Simulation summary

Crystal  Space group  Case  experiment  Functional  Remark  Result
A15 Nb3Ge  Pm-3n  Ir_Ge center, doped with 25% iridium  -  WC  -  density of states N(E) averaged over approximately E_F ± 0.4 eV 0.936 states/eV per atom
GaFe4Ti5  P4/mmm  neutral V_Ga center, 40 atoms per supercell  -  DFT-LDA  -  density of states N(E) averaged over approximately E_F ± 0.4 eV 0.674 states/eV per atom
Sc2RuBi3O9  P-3m1  at the lattice parameters of Bi3RuFe2O9  -  DFT (r2SCAN)  -  density of states N(E) averaged over approximately E_F ± 0.4 eV 0.269 states/eV per atom; spin polarization P close to the Fermi level -67.32 %; largest local magnetic moment (spin contribution) 0.900 Bohr magnetons
SnRh4Sc2Ge  P4/nmm  -  -  DFT (PBEsol)  doubtful  density of states N(E) averaged over approximately E_F ± 0.4 eV 0.317 states/eV per atom
Ti3TaWC5  R3m  neutral Ti-on-Ta antisite, 40-atom cell  -  DFT (r2SCAN)  -  density of states N(E) averaged over approximately E_F ± 0.4 eV 0.280 states/eV per atom
Pd4Ag  R-3m  -  -  DFT (r2SCAN)  -  density of states N(E) averaged over approximately E_F ± 0.4 eV 1.361 states/eV per atom
NbSe2  P63/mmc  Ti_Nb center (site 2 of 2), doped with 25% titanium  -  TPSS  -  density of states N(E) averaged over approximately E_F ± 0.4 eV 0.605 states/eV per atom
Rh2PdAuNi4Ge4  I4mm  -0.8% biaxial strain in the (001) plane  -  hybrid DFT (HSE06)  -  density of states N(E) averaged over approximately E_F ± 0.4 eV 0.172 states/eV per atom; E_strain 1.535 meV per atom; average in-plane stress (σ_xx + σ_yy)/2 (tensile > 0) -2.328 GPa
Ti9Ge2Te16  R3m  distant dopant pair  -  rVV10  -  density of states N(E) averaged over approximately E_F ± 0.4 eV 0.605 states/eV per atom; defect–defect interaction energy (negative if attractive) 0.091 eV
Si2CAs4  Aea2  -  -  optB86b-vdW  -  density of states N(E) averaged over approximately E_F ± 0.4 eV 0.156 states/eV per atom
TiNbGaC  P63mc  -  -  DFT (r2SCAN)  -  density of states N(E) averaged over approximately E_F ± 0.4 eV 0.323 states/eV per atom
Mg4Sr2Ba2Si3Ge  I4mm  -  -  DFT (r2SCAN)  -  density of states N(E) averaged over approximately E_F ± 0.4 eV 0.096 states/eV per atom
CrMoB  P4/nbm  2 + 2 superlattice  -  DFT (PBEsol)  -  density of states N(E) averaged over approximately E_F ± 0.4 eV 0.756 states/eV per atom; shear modulus (VRH average) 167.0 GPa; VRH Young's modulus 423.6 GPa; isotropic Poisson ratio (VRH) 0.269; v_L (polycrystal) 7.967 km/s; polycrystalline transverse sound velocity 4.482 km/s
AlAuCaSr  Amm2  neutral V_Ca center, 24 atoms per supercell  -  DFT-LDA  -  density of states N(E) averaged over approximately E_F ± 0.4 eV 0.745 states/eV per atom
WMo3C2  P2  neutral C vacancy (site 4 of 4), 24-atom cell  -  hybrid DFT (HSE06)  -  density of states N(E) averaged over approximately E_F ± 0.4 eV 0.439 states/eV per atom
Sc6BSe5  C2/m  neutral V_Se center (site 3 of 3), 36 atoms per supercell  -  hybrid DFT (HSE06)  -  density of states N(E) averaged over approximately E_F ± 0.4 eV 0.375 states/eV per atom
Rh2USi2  I4/mmm  +2.4% biaxial strain parallel to (110)  unstrained Rh2USi2 (ThCr2Si2 type, I4/mmm): ordered moment 2 μB (for U)  hybrid DFT (HSE06)  -  density of states N(E) averaged over approximately E_F ± 0.4 eV 0.298 states/eV per atom; largest local magnetic moment (spin contribution) 2.206 Bohr magnetons
GaZnBa  P63/mmc  neutral V_Ga center, 24 atoms per supercell  -  DFT (r2SCAN)  -  density of states N(E) averaged over approximately E_F ± 0.4 eV 0.735 states/eV per atom
AlPt4La2Si3  C222  Pb_Si center (4-fold site), site fraction 1/9  -  hybrid DFT (HSE06)  -  density of states N(E) averaged over approximately E_F ± 0.4 eV 0.397 states/eV per atom
C49 ZrSi2  -  -  -  DFT (PBEsol)  -  density of states N(E) averaged over approximately E_F ± 0.4 eV 0.267 states/eV per atom
Ta3Hf2Sb4  Cm  -  -  DFT (PBEsol)  -  density of states N(E) averaged over approximately E_F ± 0.4 eV 0.582 states/eV per atom; mixing energy relative to Hf5Sb4 and Ta5Sb4 in the I4/m structure 36.19 meV per atom
Ga2Fe3SiGe3  Cmcm  -  -  hybrid DFT (HSE06)  -  density of states N(E) averaged over approximately E_F ± 0.4 eV 0.170 states/eV per atom
Ag2CuAu9  Cmmm  16 GPa  -  DFT (PBEsol)  -  density of states N(E) averaged over approximately E_F ± 0.4 eV 0.257 states/eV per atom
Pd3SeSTe4  Cm  -  -  vdW-DF2  -  density of states N(E) averaged over approximately E_F ± 0.4 eV 0.565 states/eV per atom